## In2GaAsPSb (Cm, #8), +3.38% shear strain between [100] and [010]
SOGGA results
wavenumber of the lowest-lying optical phonon at the Brillouin zone centre (negative if imaginary): 43.35 cm^-1

## Ru(0001) on top of InS(010)
r2SCAN+rVV10 results
d_min (film–substrate): 2.31 Å
interfacial dipole energy: -0.11 eV